{"compound": "AlSnSbO6", "space_group": "P-31c", "method": "DFT (r2SCAN)", "static dielectric constant": 11}
{"compound": "rock-salt MgS", "method": "r²SCAN+rVV10", "static dielectric constant": 14, "lab value": "static permittivity = 11 (rock salt)"}